Computed values

With PBEsol, we obtain for orthorhombic PbSi$_3$O$_8$ in #71 (remark: doubtful: the cell and its end members may not have kept one structure) a mixing energy relative to PbO$_2$ and SiO$_2$ in the P42/mnm structure of 200.6 meV per atom.